Calculated properties

interface between TiH2 and ZnO (0001) by r²SCAN with HSE06 band edges (remark: this method failed its lab check) -> electron barrier -1.38 eV, hole barrier 3.88 eV
Ti3Cu4 on GaP(001) by r²SCAN with HSE06 band edges (remark: this method failed its lab check) -> electron barrier 1.10 eV, hole barrier 1.14 eV
CrB-type TaB (010)/cubic CaO (100), fit 2 by r²SCAN+rVV10 with HSE06 band edges (remark: this method failed a lab check: a barrier's change between two metals on one substrate) -> electron barrier 2.51 eV, hole barrier 2.81 eV
interface between Zr and BeTe (110) by r²SCAN with HSE06 band edges (remark: this method failed a lab check: a barrier's change between two contacts on one III–V crystal; this method failed a lab check: a barrier's change between two nitrides or other such compounds on Si or Ge) -> electron barrier 1.29 eV, hole barrier 1.12 eV
interface between Mo3Si and O-terminated diamond (110) by r²SCAN with HSE06 band edges (remark: this method failed its lab check) -> electron barrier 2.94 eV, hole barrier 2.36 eV
orthorhombic CaAg (001)/tetragonal SrTiN2 (001) by r²SCAN+rVV10 with HSE06 band edges (remark: this method failed a lab check: a barrier's change between two metals on one substrate) -> electron barrier 0.14 eV, hole barrier 1.77 eV
orthorhombic V2B3 (010)/hexagonal AlN (10-10) by r²SCAN+rVV10 with HSE06 band edges (remark: this method failed a lab check: a barrier's change between two metals on one substrate) -> electron barrier 2.72 eV, hole barrier 2.93 eV
Y5Si3 on InGaAs2(001) by r²SCAN with HSE06 band edges (remark: this method failed its lab check) -> electron barrier -0.23 eV, hole barrier 0.75 eV
I4/mcm Zr2Si(001) on P42/mnm MgF2(100) by r²SCAN+rVV10 with HSE06 band edges (remark: this method failed a lab check: a barrier's change between two metals on one substrate) -> electron barrier 2.12 eV, hole barrier 7.51 eV
I4/mmm In(001) on F-43m YPtSb(100) by r²SCAN+rVV10 with HSE06 band edges (remark: this method failed a lab check: a barrier's change between two metals on one substrate) -> electron barrier 0.64 eV, hole barrier 0.00 eV
P4/mmm BaNb4O6(100) on R-3m NaYS2(10-14) by r²SCAN+rVV10 with HSE06 band edges (remark: this method failed a lab check: a barrier's change between two metals on one substrate) -> electron barrier 1.00 eV, hole barrier 2.18 eV
L12 NbRh3 (110)/monoclinic Cu2GeSe3 (010) by r²SCAN+rVV10 with HSE06 band edges (remark: this method failed a lab check: a barrier's change between two metals on one substrate) -> electron barrier 0.124 eV, hole barrier 0.359 eV